hybrid DFT (HSE06) gives the O-Be pair (O_As–Be_Ga) in GaAs a magnetic moment (q = 0) of 0 μB.